Simulation summary

Within r2SCAN, a (1 1 0)-oriented α-strontium metasilicate surface is found to have a surface energy of 0.86 J/m².
Within r2SCAN, a (3 2 1)-oriented intermetallic Ta2Be surface [I4/mcm, tetragonal] is found to have a surface energy of 3.09 J/m².
Within r²SCAN+rVV10, the (1 1 0) surface of cesium gadolinium copper sulfide (CsGd2CuS4) [Cmcm, orthorhombic] is found to have a surface energy of 0.69 J/m².
Within r2SCAN, the (100) surface of LaAgAs2 [Pbcm] (ending in LaAs over Ag) is found to have a surface energy of 0.85 J/m².
Within PBEsol, the (100) surface of Be2Y2SiO7 [P-421m] (7.3 Å film) is found to have a surface energy of 1.33 J/m².
The (001) surface of TbZn3 [Pnma] (ending in Tb over Zn) was studied in r2SCAN, where its surface energy equals 1.27 J/m².
Within r2SCAN, a (2 0 -1)-oriented Nb4TaSe2S2 surface [C2/m, monoclinic] (NbS-terminated, with Se beneath) is found to have a surface energy of 0.79 J/m².
Within r2SCAN, the (0 1 3) surface of tungsten ruthenium boride (WRuB4) [Pmma, orthorhombic] is found to have a surface energy of 3.14 J/m².
a (1 1 2)-oriented Ga2BeSiN4 surface [I-4, tetragonal] was studied in PBEsol (remark: may be polar), where its surface energy equals 2.56 J/m².
The (100) surface of Mg3Zn2In5N5S5 [Pmc21] was studied in r2SCAN, where its surface energy equals 0.53 J/m².
Within r²SCAN+U, the (0 1 0) surface of lead titanium vanadium oxide (Pb2TiVO6) [Ima2, orthorhombic] is found to have a surface energy of 0.73 J/m².
Within r²SCAN+rVV10, a (1 1 -1)-oriented AsTeSe3 surface [P2_1/m, monoclinic] (remark: perhaps lowered by a distortion) is found to have a surface energy of 0.14 J/m².
The (101) surface of Zr2TiZn3 [P4/mmm] (6.1 Å film) was studied in LDA (remark: doubtful: it includes the strain energy of another functional's geometry), where its surface energy equals 2.25 J/m².
Within r2SCAN, a (1 1 0)-oriented Mg5SeS4 surface [I4/mmm, tetragonal] is found to have a surface energy of 0.44 J/m².
Within r²SCAN-L, a (0 0 1)-oriented intermetallic MgZrRh surface [Pnma, orthorhombic] (16.3 Å slab) (remark: doubtful: it includes the strain energy of another functional's geometry) is found to have a surface energy of 1.81 J/m².
The (10-12) surface of barium silver sulfide (BaAg2S2) [P-3m1, trigonal] (S-terminated, with Ag beneath) was studied in r2SCAN, where its surface energy equals 0.38 J/m².
Within r2SCAN, the (10-3) surface of Ti5Re3OsPd [Pm] is found to have a surface energy of 2.90 J/m².
Within r²SCAN+rVV10, a (1 0 2)-oriented Al4AgNaK2S8 surface [P2_1/c, monoclinic] is found to have a surface energy of 0.64 J/m².
The (02-27) surface of Sr3Sc4O9 [R3] was studied in r2SCAN, where its surface energy equals 1.23 J/m².
The (0 2 3) surface of scandium gallium nitride (ScGa7N8) [Cm, monoclinic] was studied in r2SCAN, where its surface energy equals 1.79 J/m².
Within EAM (force field), a (11-20)-oriented intermetallic Mg3Pd surface [P6_3/mmc, hexagonal] (6.9 Å slab) is found to have a surface energy of 0.48 J/m².
The (10-11) surface of iridium trioxide (IrO3) [P6_322, hexagonal] (terminated by half a plane of O, with O, O and Ir beneath) was studied in r2SCAN, where its surface energy equals 1.20 J/m².
Within r2SCAN, a (11-20)-oriented intermetallic AgZn3 surface [P6_3/mmc, hexagonal] is found to have a surface energy of 0.92 J/m².
a (1 1 0)-oriented intermetallic TiNiAl2 surface [P4/mmm, tetragonal] (8.0 Å slab) was studied in HSE06 (remark: doubtful: it includes the strain energy of another functional's geometry), where its surface energy equals 1.90 J/m².